r²SCAN shifted to the HSE06 gap run on BCsO4Si (Pna2_1) finished: zero-frequency electronic refractive index = 1.65, electronic dielectric constant = 2.71, n(589 nm) = 1.66, optical anisotropy Δn in the long-wavelength limit = 0.001, Δn(589 nm) = 0.002, Abbe no. = 80
PBEsol + SOC run on Cu2Th (P6/mmm) finished: a-axis resistivity at 300 K = 29 micro-ohm cm, resistivity parallel to c at 300 K = 36 micro-ohm cm